Computed values

Compound; Space group; Functional; Remark; net spin moment [Bohr magnetons per atom]
Al1 Bi1 Te3; #186; r2SCAN+D4; -; 0.00
Co3 Lu4; #220; DFT-r2SCAN; -; 0.00
Hg2 S4 Sn1; #82; DFT-r2SCAN; -; 0.00
La2Te3Cl; P21/c; DFT-r2SCAN; -; 0.00
In1 Nb1 Zr2; #123; r2SCAN+rVV10; the magnetic order is undecided; 0.20
NaYO2; C2/c; DFT-PBE; -; 0.00
Mg1 Sm1 Zn2; #225; DFT-r2SCAN; 4f moments left out; 0.00
As1 Li2 Na1; #225; DFT-r2SCAN; -; 0.00
LiMnPO4; Pnma; DFT-HSE06; -; 0.00
Al2 Co1 Th1; #63; DFT-r2SCAN; -; 0.00
Yb2GaTaO6; P21/c; DFT-PBE; -; 0.00
Ba1 Fe2 Na1 O6; #225; DFT-r2SCAN; -; 0.78
Br6 Cl2 Pt1 Sn1; #1; vdW-DF-cx; -; 0.00
K1 Np1 O6 Ra2; #87; DFT-r2SCAN; -; 0.00
Mo2 Ta7 W9; #164; DFT-r2SCAN; -; 0.00
Cl4 Cs2 Sn1; #42; r2SCAN+rVV10; -; 0.00